Calculated properties

With r2SCAN meta-GGA, we obtain for ordered GeTe$_{0.25}$Se$_{0.75}$ (Pmn2$_{1}$) an electronic permittivity by r2SCAN of 29.97.
Calculations on ZrFePo (F-43m) with r2SCAN meta-GGA yield an electronic permittivity by r2SCAN of 20.46.
Calculations on CaScO(BO3) (Pnma) with r2SCAN meta-GGA yield an electronic permittivity by r2SCAN of 3.35.
Calculations on wolframite-type magnesium tungstate with r2SCAN meta-GGA yield an electronic permittivity by r2SCAN of 4.10.
Calculations on Sb$_{2}$S$_{5}$ (antimony(V) sulfide) (P2$_{1}$) with r2SCAN meta-GGA yield an electronic permittivity by r2SCAN of 6.16.
With r2SCAN meta-GGA, we obtain for ordered Mg$_{0.75}$Zn$_{0.25}$Se (P$\bar{4}$3m) an electronic permittivity by r2SCAN of 4.70.
Calculations on ordered BeTe$_{0.5}$Se$_{0.5}$ (P$\bar{4}$m2) with r2SCAN meta-GGA yield an electronic permittivity by r2SCAN of 6.28.
Calculations on ordered Mg$_{0.125}$Cd$_{0.875}$Te (F$\bar{4}$3m) with r2SCAN meta-GGA yield an electronic permittivity by r2SCAN of 7.08.
With r2SCAN meta-GGA, we obtain for Bi1 Ca2 F1 (P2$_{1}$/c) an electronic permittivity by r2SCAN of 7.70.
Calculations on Cd5 O6 Zn1 (C2/m) with r2SCAN meta-GGA yield an electronic permittivity by r2SCAN of 5.73.
Calculations on Cl4 Mg1 Na1 Rb1 (Pnma) with r2SCAN meta-GGA yield an electronic permittivity by r2SCAN of 2.15.
With r2SCAN meta-GGA, we obtain for CaGeO3 perovskite (Pnma) an electronic permittivity by r2SCAN of 4.08.
With r2SCAN meta-GGA, we obtain for ordered ZnSe$_{0.2}$S$_{0.8}$ (I$\bar{4}$) an electronic permittivity by r2SCAN of 5.62.
Calculations on Na1 O6 Sr2 Tc1 (P2$_{1}$/c) with r2SCAN meta-GGA yield an electronic permittivity by r2SCAN of 4.51.
With r2SCAN meta-GGA, we obtain for αII-vanadyl phosphate an electronic permittivity by r2SCAN of 4.43.
Calculations on Ga3AlN4 (Pm) with r2SCAN meta-GGA yield an electronic permittivity by r2SCAN of 5.07.